Computed values

With r²SCAN, we obtain for a (10-10)-oriented surface of trigonal Ba2MgSn6 (P-3m1) (remark: on (10−10), next to Ba and Sn) an E_FS(NH3 dissociation, adjacent fragments, r²SCAN) of 0.18 eV.